First-principles data

Q: What does r2SCAN, harmonic give for Sr₂La₂O₅ [C2/c, monoclinic]?
A: The lowest zone-center optical phonon frequency from r2SCAN (imaginary modes shown as negative) is 7 cm-1, the highest Γ-point phonon frequency without LO-TO splitting (r2SCAN) is 512 cm-1, the min. cell-doubling phonon freq. (r2SCAN, imaginary as negative) is 6 cm-1, the frequency of the most unstable phonon mode from r2SCAN (negative, or 0 if all modes are stable) is 0 cm-1, the maximum phonon frequency (r2SCAN) is 514 cm-1 and the mode-averaged phonon frequency ω_avg from the r2SCAN meta-GGA is 232 cm-1.